rhombohedral FeNi$_2$Te$_3$ (R$\bar{3}$c) | r2SCAN+rVV10 | unit cell volume (hexagonal axes): 675.9 Å³ | number of formula units Z: 6
rhombohedral Al$_3$VO$_6$ (R3) | SCAN | unit cell volume (hexagonal axes, Z = 3): 266.1 Å³
MgAgAs-type LuNiSb | DFT-PBEsol | unit cell volume: 235.7 Å³ | number of formula units Z: 4
orthorhombic potassium triniobate (Cmcm) | revTPSS | unit cell volume: 741.6 Å³ | number of atoms in the cell: 48
hexagonal WHfC$_2$ (P$\bar{6}$m2) | PET-OMat-S (machine-learned potential) | unit cell volume: 53.23 Å³ | number of formula units Z: 1 | volume per atom: 13.31 Å³
Pb2Sn2Se2TeS (Cm) | DFT-r2SCAN | unit cell volume: 469.5 Å³ | number of atoms in the cell: 16 | volume per atom: 29.34 Å³
cubic vanadium monoxide (Pm$\bar{3}$m) | DFT-r2SCAN | unit cell volume: 59.34 Å³ | number of atoms in the cell: 6
monoclinic K$_2$PbTiTe$_4$ (P2/m) | DFT-HSE06 | unit cell volume: 274.1 Å³ | number of atoms in the cell: 8
tetragonal Ga$_4$AlP$_5$ (I$\bar{4}$) | DFT-PBEsol | unit cell volume (20 atoms): 403.8 Å³ | volume per atom: 20.19 Å³
monoclinic Zn$_4$Te$_3$S (Cm) | r2SCAN+rVV10 | unit cell volume: 413.6 Å³ | number of formula units Z: 2 | volume per atom: 25.85 Å³
rhombohedral Sr$_3$Ca$_4$Cd$_4$Sb$_4$Te$_5$ (R$\bar{3}$m) | r2SCAN+rVV10 | unit cell volume (hexagonal axes, 60 atoms): 1904 Å³ | volume per atom: 31.74 Å³
beta-SnSe (Cmcm) | DFT (LDA) | unit cell volume (8 atoms): 201.7 Å³ | volume per atom: 25.21 Å³
orthorhombic Li$_2$SrGe (Pmmn) | DFT-PBE | unit cell volume: 186.0 Å³ | number of formula units Z: 2
triclinic CrTi$_{23}$O$_{48}$ (P1) | DFT-r2SCAN | unit cell volume (72 atoms): 853.9 Å³ | volume per atom: 11.86 Å³
BiSbGeO5 (Cm) | DFT-HSE06 | unit cell volume (Z = 4): 471.0 Å³ | volume per atom: 14.72 Å³
CdHg3SSe3 (Pm) | Stillinger-Weber (force field) | unit cell volume: 218.0 Å³ | number of formula units Z: 1